Simulation summary

Mg3Sb2 (space group P-3m1) by LAK -> unit cell volume 134.3 Å³, number of atoms in the cell 5, volume per atom 26.86 Å³
tetragonal SrNa2SiTe4 (space group I-42m, no. 121) by r2SCAN -> unit cell volume (16 atoms) 546.2 Å³, volume per atom 34.14 Å³
ThTaN3 (space group Pm-3m) by r2SCAN -> unit cell volume 66.15 Å³, number of atoms in the cell 5
ScCu2Zn (space group Fm-3m) by LDA -> unit cell volume 217.2 Å³, number of formula units Z 4, volume per atom 13.58 Å³
monoclinic ZnHgSe2 (space group Cm, no. 8) by r²SCAN+SOC -> unit cell volume 413.0 Å³, number of atoms in the cell 16
triclinic WInOBr4 (space group P-1, no. 2) by rev-vdW-DF2 (remark: doubtful: it relaxed to a cell whose proportions differ from the given one's by over 8%) -> unit cell volume (Z = 1) 180.8 Å³
orthorhombic Ca2Cu2Sn3 (space group Cmcm, no. 63) by r2SCAN -> unit cell volume 646.0 Å³, number of formula units Z 4, volume per atom 23.07 Å³
trigonal Hf2SnSe6 (space group P-3m1, no. 164) by optB88-vdW -> unit cell volume (Z = 1) 235.1 Å³
monoclinic RbAlSe2 (space group C2/c, no. 15) by TPSS -> unit cell volume 540.7 Å³, number of formula units Z 4, volume per atom 33.79 Å³
orthorhombic Zr2AgAuZn4 (space group Amm2, no. 38) by HSE06 -> unit cell volume (Z = 2) 276.2 Å³
15R-zinc monosulfide by PET-MAD-S 1.6 (machine-learned potential) -> unit cell volume (hexagonal axes, 30 atoms) 587.6 Å³, volume per atom 19.59 Å³
tetragonal BaCuTeF (space group P4/nmm, no. 129) by r2SCAN -> unit cell volume (Z = 2) 184.1 Å³
cubic Ra2CeAmO6 (space group Fm-3m, no. 225) by r2SCAN -> unit cell volume 706.4 Å³, number of atoms in the cell 40, volume per atom 17.66 Å³
orthorhombic Na6CS (space group Pmmm, no. 47) by PET-OMAD-S (machine-learned potential) -> unit cell volume 211.0 Å³, number of formula units Z 1
rhombohedral phosphorus(III) fluoride (space group R3m, no. 160) by HSE06+D3 -> unit cell volume (hexagonal axes, Z = 3) 224.5 Å³, volume per atom 18.71 Å³
monoclinic In5GaAs6 (space group Pm, no. 6) by MACE-MPA-0+D3(BJ) (machine-learned potential) -> unit cell volume (Z = 1) 333.3 Å³